{"compound": "NiLi₂Cs₂F₆", "space_group": "C2/m", "method": "hybrid DFT (HSE06)", "theoretical energy gap [eV]": 5.88}